At the r2SCAN+U level, O6Sr2TaV (I4/m) shows a Bader volume averaged over Sr sites of 15.7 Å^3, a Bader volume averaged over Ta sites of 8.8 Å^3, a Bader volume averaged over V sites of 7.7 Å^3 and a Bader volume averaged over O sites of 12.8 Å^3.

At the r2SCAN+rVV10 level, AsBa6Cl3P2 (C2/m) shows a Bader volume averaged over Ba sites of 29.9 Å^3, a Bader volume averaged over As sites of 46.1 Å^3, a Bader volume averaged over P sites of 43.2 Å^3 and a Bader volume averaged over Cl sites of 36.7 Å^3.

At the r2SCAN level, Sc6CoTe2 (P-62m) shows a Bader volume averaged over Sc sites of 14.4 Å^3, a Bader volume averaged over Co sites of 34.7 Å^3 and a Bader volume averaged over Te sites of 37.2 Å^3.

At the r2SCAN level, Ga4LaTi2 (I4/mmm) shows a Bader volume averaged over La sites of 21.6 Å^3, a Bader volume averaged over Ti sites of 13.3 Å^3 and a Bader volume averaged over Ga sites of 20.9 Å^3.

At the r2SCAN level, BaInIr (C2/m) shows a Bader volume averaged over Ba sites of 29.1 Å^3, a Bader volume averaged over Ir sites of 27.4 Å^3 and a Bader volume averaged over In sites of 30.6 Å^3.

According to r2SCAN, VWZr (Imma) has a Bader volume averaged over Zr sites of 15.1 Å^3, a Bader volume averaged over V sites of 14.0 Å^3 and a Bader volume averaged over W sites of 23.4 Å^3.

At the r2SCAN level, CaHf4Rh5 (P4/mmm) shows a Bader volume averaged over Ca sites of 13.9 Å^3, a Bader volume averaged over Hf sites of 13.1 Å^3 and a Bader volume averaged over Rh sites of 22.8 Å^3.

According to r2SCAN, Mg8Ir (I4/mmm) has a Bader volume averaged over Mg sites of 13.0 Å^3 and a Bader volume averaged over Ir sites of 66.4 Å^3.

According to r2SCAN, AgIn2Rh (P4/mmm) has a Bader volume averaged over Rh sites of 18.6 Å^3, a Bader volume averaged over Ag sites of 19.6 Å^3 and a Bader volume averaged over In sites of 17.3 Å^3.

According to r2SCAN, Ge3Ir4La2Pd (P-4m2) has a Bader volume averaged over La sites of 20.0 Å^3, a Bader volume averaged over Ir sites of 21.7 Å^3, a Bader volume averaged over Pd sites of 17.3 Å^3 and a Bader volume averaged over Ge sites of 14.7 Å^3.

According to r2SCAN+rVV10, C13H8Cl2N6O2 (P-1) has a Bader volume averaged over C sites of 9.7 Å^3, a Bader volume averaged over H sites of 5.7 Å^3, a Bader volume averaged over O sites of 16.3 Å^3, a Bader volume averaged over N sites of 11.9 Å^3 and a Bader volume averaged over Cl sites of 29.5 Å^3.

At the r2SCAN+rVV10 level, Ba2BiInSe5 (Cmc21) shows a Bader volume averaged over Ba sites of 27.1 Å^3, a Bader volume averaged over Bi sites of 24.0 Å^3, a Bader volume averaged over In sites of 20.3 Å^3 and a Bader volume averaged over Se sites of 34.9 Å^3.

At the r2SCAN level, ordered Hf0.5Ti0.5FeCoAl (P-4m2) shows a Bader volume averaged over Hf sites of 12.2 Å^3, a Bader volume averaged over Ti sites of 9.1 Å^3, a Bader volume averaged over Fe sites of 16.4 Å^3, a Bader volume averaged over Co sites of 17.0 Å^3 and a Bader volume averaged over Al sites of 6.5 Å^3.

According to r2SCAN+rVV10, Au2IrSr8 (C2/m) has a Bader volume averaged over Sr sites of 38.4 Å^3, a Bader volume averaged over Ir sites of 54.6 Å^3 and a Bader volume averaged over Au sites of 51.5 Å^3.

According to r2SCAN, La2O5SrZn (I4/mcm) has a Bader volume averaged over Sr sites of 17.7 Å^3, a Bader volume averaged over La sites of 17.3 Å^3, a Bader volume averaged over Zn sites of 10.4 Å^3 and a Bader volume averaged over O sites of 14.1 Å^3.

At the r2SCAN level, Li3SrCuN2 (I41md) shows a Bader volume averaged over Li sites of 3.3 Å^3, a Bader volume averaged over Sr sites of 19.5 Å^3, a Bader volume averaged over Cu sites of 21.3 Å^3 and a Bader volume averaged over N sites of 21.8 Å^3.